First-principles data

## ScLuS₂O₆ClF (Pm, No. 6)
DFT-PBEsol results
remark: doubtful: the cell and its end members may not have kept one structure
E_mix (ref. Sc₂S₂O₆ClF and Lu₂S₂O₆ClF, both Pm): -0.065 meV/atom